Simulation summary

HSE06 run on Ba3GeAlSn2 (Imm2) finished: unit cell volume (Z = 2) = 489.8 Å³, volume per atom = 34.99 Å³
PBEsol run on TiWTaC₃ (P3m1) finished: unit cell volume (Z = 1) = 62.10 Å³
PBEsol run on Sc₂In₂Y₃N₇ (R3m) finished: conventional cell volume (hexagonal axes) = 540.9 Å³, number of formula units Z = 3
r2SCAN run on ordered Ta₀.₆Nb₀.₄Ir₃ (P4/mmm) finished: unit cell volume = 296.2 Å³, number of atoms in the cell = 20
SevenNet-0 (machine-learned potential) run on MgSiO3 (Ibam) finished: unit cell volume (40 atoms) = 575.4 Å³
HSE06 run on Zn₄CoMnGe₃Te₉ (Cm) finished: unit-cell volume (Z = 2) = 1043 Å³, volume per atom = 28.97 Å³
r2SCAN run on AgSbF₆ (P4₂/mcm) finished: cell volume V (16 atoms) = 233.1 Å³, volume per atom = 14.57 Å³
r2SCAN run on ruthenarsenite (RuAs) finished: cell volume V = 121.7 Å³, number of atoms in the cell = 8